DFT results

Task: estimate the DFT-PBE result for orthorhombic silicon(IV) selenide.
Answer: volume of the unit cell 443.4 Å³ and number of formula units Z 4

Q: What does DFT-r2SCAN give for ScPdAgZn in F-43m?
A: The volume of the unit cell is 265.0 Å³ and the number of atoms in the cell is 16.

Q: What does SevenNet-0 (machine-learned potential) give for BaHf3O6 in P4/mmm?
A: The volume of the unit cell is 140.8 Å³ and the number of atoms in the cell is 10.

Task: estimate the DFT-r2SCAN result for GeSe8Si2Sn in P3.
Answer: volume of the unit cell 445.7 Å³ and number of atoms in the cell 12

Task: estimate the r2SCAN+D3(BJ) result for In3Ga5Sb8 in P3m1.
Answer: volume of the unit cell 491.4 Å³, number of formula units Z 1 and volume per atom 30.71 Å³

Task: estimate the r2SCAN+SOC result for L12 LaPd3 in Pm-3m.
Answer: volume of the unit cell (4 atoms) 74.14 Å³

Task: estimate the DFT-r2SCAN result for tsumgallite (gallium oxide hydroxide).
Answer: volume of the unit cell 131.2 Å³ and number of atoms in the cell 16

Task: estimate the DFT-r2SCAN result for Cl7TlYbZn in P-1.
Answer: volume of the unit cell (40 atoms) 1181 Å³

Q: What does MACE-MPA-0 (machine-learned potential) give for GeMg2O6Ti in P4/mmm?
A: The volume of the unit cell (Z = 1) is 108.4 Å³.

Task: estimate the DFT-r2SCAN result for Cr4V9 in R-3m (remark: doubtful: the run may have ended in a false, metastable or unconverged electronic or spin state).
Answer: volume of the unit cell (hexagonal axes) 505.7 Å³ and number of atoms in the cell 39

Q: What does r2SCAN+rVV10 give for Ga2GeTe4 in R3m?
A: The volume of the unit cell (hexagonal axes) is 567.6 Å³ and the number of atoms in the cell is 21.

Task: estimate the DFT-HSE06 result for S6SeTeZn8 in Pm.
Answer: volume of the unit cell 341.8 Å³ and number of atoms in the cell 16